First-principles data

| Formula | Space group | Theory | Result |
|---|---|---|---|
| Br2O2Pb2Zn | C2/m | r2SCAN+rVV10 | cell volume 297.2 Å³; number of atoms in the cell 14 |
| Al2C3Ge4Ti6 | C2/c | r2SCAN meta-GGA | cell volume 876.0 Å³; number of atoms in the cell 60 |
| B2La | P6/mmm | GGA-PBEsol | cell volume (3 atoms) 39.90 Å³ |
| Mg2N2Sr | P-3m1 | r2SCAN meta-GGA | cell volume 71.67 Å³; number of atoms in the cell 5 |
| AlMg3N4Sc | R-3m | r2SCAN meta-GGA | cell volume (hexagonal axes, 54 atoms) 630.7 Å³; volume per atom 11.68 Å³ |
| PSiV | C2/m | r2SCAN meta-GGA | cell volume (Z = 4) 169.7 Å³ |
| CGeTiV | P-3m1 | r2SCAN meta-GGA | cell volume (Z = 2) 99.92 Å³ |
| CaNb2O4 | Pbcm | r2SCANh | cell volume 349.2 Å³; number of formula units Z 4; volume per atom 12.47 Å³ |